Computed values

Calculations on Ti3Ni4 (R-3) with DFT-r2SCAN yield a volume of the conventional unit cell (hexagonal axes) of 539.7 Å³ and a number of atoms in the cell of 42. Calculations on cubic LiPt2Be (Fm-3m) with DFT-r2SCAN yield a volume of the conventional unit cell of 185.9 Å³ and a number of formula units Z of 4.